DFT results

With r²SCAN+rVV10, we obtain for Nb$_{3}$Cu$_{2}$S$_{6}$ (P3m1, no. 156) a plasma frequency of 2.10 eV, a √⟨v_F²⟩ of 2.80 ×10⁵ m/s, an interconnect figure of merit ρλ of 33.9 ×10⁻¹⁶ Ω m², a lowest Drude plasma frequency of 0.21 eV, a largest principal value of ω$_{p}$ of 2.56 eV and a ρ$_{0λ}$ along the best axis of 22.7 ×10⁻¹⁶ Ω m².